FeSi(100) deposited on SnO<sub>2</sub>(100)
functional: r²SCAN+rVV10
work of separation per unit area: 2.10 J m⁻²
minimum distance across the interface d<sub>min</sub>: 1.65 Å
dipole-induced potential shift at the interface: -1.45 eV

ZnSnAs<sub>2</sub>(100) deposited on CdSnAs<sub>2</sub>(100), fit 2
functional: r²SCAN+rVV10
work of separation per unit interface area: 1.74 J m⁻²
closest atomic contact across the interface: 2.48 Å

W(110) on YF3(010) (β-YF3 structure)
functional: r²SCAN+rVV10
remark: this method failed a lab check: a work of adhesion's change between two substrates
interface separation energy: 0.640 J m⁻²
work of adhesion (lesser of the work of separation and twice the metal surface energy): 0.642 J m⁻²
angle of contact: 147 °

Ca(100) deposited on MnPt(001)
functional: r²SCAN+rVV10
work of separation per unit area: 3.11 J m⁻²
minimum distance across the interface d<sub>min</sub>: 2.90 Å
contact potential across the interface: -2.32 eV

ScPd<sub>3</sub>(111) deposited on CaPtF<sub>6</sub>(01-12)
functional: r²SCAN+rVV10
remark: this method failed a lab check: work of separation
work of separation per unit area: 2.62 J m⁻²

SiC(110) (F-43m) deposited on MgS(100)
functional: r²SCAN+rVV10
work of separation per unit area: 0.62 J m⁻²
minimum distance across the interface d<sub>min</sub>: 2.18 Å
dipole-induced potential shift at the interface: 0.60 eV

LiCl(100) deposited on CuGaS<sub>2</sub>(110)
functional: r²SCAN+rVV10
work of separation per unit area: 0.338 J m⁻²
minimum distance across the interface d<sub>min</sub>: 2.41 Å
dipole-induced potential shift at the interface: -0.868 eV

LaScO<sub>3</sub>(100) deposited on rhombohedral BaTiO<sub>3</sub>(11-20)
functional: r²SCAN+rVV10
work of separation per unit area: 2.77 J m⁻²
minimum distance across the interface d<sub>min</sub>: 2.00 Å
dipole-induced potential shift at the interface: -0.0647 eV

MgF<sub>2</sub>(100) deposited on cubic ZrO<sub>2</sub>(111)
functional: r²SCAN+rVV10
work of separation per unit area: 1.26 J m⁻²
minimum distance across the interface d<sub>min</sub>: 1.99 Å
dipole-induced potential shift at the interface: 0.297 eV

NiAl(110) deposited on GaP(110)
functional: r²SCAN+rVV10
remark: this method failed a lab check: work of separation
work of separation per unit area: 1.52 J m⁻²

Sr(111) on Ti-ended Ti2SnC(0001) (211 MAX structure)
functional: r²SCAN+rVV10
remark: this method failed its lab check
interface separation energy: 1.90 J m⁻²
work of adhesion (lesser of the work of separation and twice the metal surface energy): 0.86 J m⁻²
angle of contact: 0 °

Ba<sub>3</sub>SiO<sub>5</sub>(110) deposited on BiNbO<sub>4</sub>(010)
functional: r²SCAN+rVV10
work of separation per unit area: 1.54 J m⁻²
minimum distance across the interface d<sub>min</sub>: 2.14 Å
dipole-induced potential shift at the interface: -1.34 eV